{"compound": "Rh2CoMn3As3", "space_group": "Amm2", "method": "DFT-r2SCAN", "max. atomic moment [μ_B]": 3.91, "volume magnetization μ0M [T]": 0.93, "magnitude of the spin polarization at the Fermi level [%]": 4, "FM stabilisation energy against the most favourable competing order [meV per magnetic atom]": 10}
{"compound": "KPtIO6", "space_group": "P312", "method": "DFT-r2SCAN", "enthalpy of formation [eV/atom]": -0.8}
{"compound": "PdAg2O2", "space_group": "Immm", "method": "DFT-r2SCAN", "enthalpy of formation [eV/atom]": -0.3}
{"compound": "beta-Mg2P2O7", "space_group": "C2/m", "method": "DFT-r2SCAN", "density ρ [g/cm3]": 3.15, "E_hull (compound itself excluded from the hull) [meV/atom]": -20, "cohesion energy [eV/atom]": 5.50, "lab value": "Mg2P2O7 (monoclinic, P21/c): density = 3.06 g/cm³"}
{"compound": "CuKO2", "space_group": "Cmcm", "method": "DFT-HSE06", "enthalpy of formation [eV/atom]": -1.0}
{"compound": "K3OCl", "space_group": "Pm-3m", "method": "DFT-HSE06", "calculated Eg^dir [eV]": 2.25}
{"compound": "MnLiCsO3", "space_group": "Pmma", "method": "r²SCAN+U", "calculated Eg^dir [eV]": 2.82}
{"compound": "ErCoB4", "space_group": "Pbam", "method": "DFT-r2SCAN", "remark": "4f moments left out; the magnetic order is undecided", "net magnetization [μB per atom]": 0.0}
{"compound": "RbRh2H7", "space_group": "Cmmm", "method": "r²SCAN+rVV10", "lowest plasma energy Ep over electric-field directions [eV]": 2.12, "solar absorptivity of a planar surface [%]": 53, "plasmonic quality factor −ε1/ε2 at 1064 nm": 0.67, "R at 1064 nm [%]": 54, "luminous transmittance in daylight (10 nm film) [%]": 63, "ΔR between polarizations at 1064 nm [points]": 53}
{"compound": "MnFeC2O6", "space_group": "P2/c", "method": "DFT-r2SCAN", "net magnetization [μB per atom]": 0.0}
{"compound": "VK4Br6", "space_group": "Im-3m", "method": "r²SCAN+U+rVV10", "net magnetization [μB per atom]": 0.0}
{"compound": "BaGeF6", "space_group": "R-3m", "method": "DFT-r2SCAN", "calculated band gap Eg [eV]": 6.9}
{"compound": "colquiriite AlCaLiF6", "method": "DFT-r2SCAN", "high-frequency dielectric constant": 2.00}
{"compound": "K2GeSe3", "space_group": "P-1", "method": "r²SCAN+rVV10", "average volume per atom [Å³ per atom]": 31}
{"compound": "In2Sc6CN", "space_group": "Fm-3m", "method": "DFT-PBEsol", "enthalpy of formation [eV/atom]": -1.1}
{"compound": "Na2NiFeO4", "space_group": "P-1", "system": "start: r²SCAN", "method": "spin-polarised G0W0@r²SCAN (with PBEsol+U's spin-orbit coupling added)", "spin–orbit-corrected G₀W₀(r²SCAN) bandgap [eV]": 1.04, "conduction band edge spin splitting (r2SCAN+G0W0 with SOC) [eV]": 0.00, "r2SCAN+G0W0+SOC separation between the conduction band edge and the lowest unoccupied d state [eV]": 0.00}
{"compound": "NaRbS3", "space_group": "Cmc2_1", "method": "DFT-PBEsol", "average electronic part of the relative permittivity": 4.067, "n∞ (orientational average)": 2.017}
{"compound": "Nb2FeS6", "space_group": "P6_3/mcm", "method": "DFT-HSE06", "calculated band gap Eg [eV]": 1.8}
{"compound": "CsCl-type PdCa", "method": "DFT-PBE", "bulk modulus B0 [GPa]": 56}
{"compound": "IrMgLi2", "space_group": "F-43m", "method": "DFT-PBE", "average volume per atom [Å³ per atom]": 15}
{"compound": "Ti3Ru2", "space_group": "I4/mmm", "method": "DFT-r2SCAN", "lowest ω_opt(Γ) (< 0 if imaginary) [1/cm]": 137.6}
{"compound": "SrNb3O6", "space_group": "P63/mcm", "method": "DFT-r2SCAN", "net magnetization [μB per atom]": 0.0}
{"compound": "PtSnSb", "space_group": "P213", "method": "DFT-r2SCAN", "net magnetization [μB per atom]": 0.0}
{"compound": "In5CoTh", "space_group": "P4/mmm", "method": "DFT-PBEsol", "bulk resistivity at room temperature [μΩ-cm]": 17}
{"compound": "B11 AgTi", "system": "+3% equibiaxial strain in (001)", "method": "PBE+rVV10L", "remark": "doubtful", "average vF [10⁵ m/s]": 3.019, "E_strained − E_unstrained [meV/atom]": 13.29}
{"compound": "PtCo2Si6", "space_group": "Immm", "method": "DFT-PBE", "unit-cell edge length a [Å]": 3.850, "unit-cell parameter b [Å]": 5.649, "length of lattice vector c [Å]": 11.54}
{"compound": "CsMn2AsPo", "space_group": "I4mm", "method": "DFT-r2SCAN", "density ρ [g/cm3]": 5.71, "E_hull (compound itself excluded from the hull) [meV/atom]": 1, "cohesion energy [eV/atom]": 3.13}
{"compound": "LiBO2", "space_group": "P2_12_12_1", "method": "DFT-r2SCAN", "enthalpy of formation [eV/atom]": -2.5, "lab value": "LiBO2 (P21/c): formation enthalpy = -1032.2 kJ/mol (298.15 K)"}
{"compound": "Mn6O7", "space_group": "P-1", "method": "DFT-r2SCAN", "average volume per atom [Å³ per atom]": 11}
{"compound": "Al2CuAg", "space_group": "Fm-3m", "method": "DFT (LDA)", "lowest ω_opt(Γ) (< 0 if imaginary) [1/cm]": 95.16}
{"compound": "VNbB4", "space_group": "Immm", "method": "DFT-r2SCAN", "max. atomic moment [μ_B]": 0.73, "volume magnetization μ0M [T]": 0.00, "magnitude of the spin polarization at the Fermi level [%]": 0.0, "FM stabilisation energy against the most favourable competing order [meV per magnetic atom]": -14}
{"compound": "PbLuCuS3", "space_group": "Cmcm", "method": "DFT-HSE06", "net magnetization [μB per atom]": 0.0}